| compound | symmetry | method | result |
|---|---|---|---|
| trigonal GaAlN2 | P3m1 | PBEsol+D3(BJ) | unit cell volume 44.12 Å³; number of formula units Z 1; volume per atom 11.03 Å³ |
| tetragonal LuFeNO | P4/mmm | PET-OMat-S (machine-learned potential) | volume of the unit cell (Z = 1) 48.94 Å³ |
| ordered Hf0.5Zr0.5O2 | Pmn21 | PBE | volume of the conventional unit cell (12 atoms) 155.5 Å³ |
| HfHSeBr | R3m | r²SCAN+rVV10 | unit cell volume (hexagonal axes) 224.8 Å³; number of atoms in the cell 12 |